Simulation summary

MnF5 in #57
functional: r²SCAN+U+rVV10
cell volume: 300.0 Å³
number of atoms in the cell: 24
volume per atom: 12.50 Å³

Ni7Li4Cu in #6
functional: MACE-MPA-0 (machine-learned potential)
cell volume: 138.4 Å³
number of atoms in the cell: 12

TiIrGa in #194
functional: PBEsol
cell volume: 86.67 Å³
number of atoms in the cell: 6

NbNi4Sn in F-43m
functional: PET-OMat-S (machine-learned potential)
cell volume: 319.1 Å³
number of formula units Z: 4

SmAuIn in P-62m
functional: r2SCAN
cell volume: 212.7 Å³
number of atoms in the cell: 9

BaSrZr2O6 in #123
functional: TPSS
cell volume: 147.0 Å³
number of atoms in the cell: 10

Ti2TaAlC2 in P63mc
functional: MS1
cell volume (Z = 2): 153.8 Å³

KAg2TlSe2 in #164
functional: GAM
cell volume: 183.4 Å³
number of formula units Z: 1
volume per atom: 30.57 Å³

hcp Al in P63/mmc
functional: PBEsol
cell volume (2 atoms): 32.78 Å³

HfSe in #63
functional: PET-OMat-S (machine-learned potential)
cell volume (Z = 4): 154.7 Å³
volume per atom: 19.33 Å³

InScAl2N4 in #156
functional: PBE
cell volume: 103.5 Å³
number of atoms in the cell: 8
volume per atom: 12.94 Å³

ZrS in #189
functional: SevenNet-0 (machine-learned potential)
cell volume: 121.3 Å³
number of atoms in the cell: 6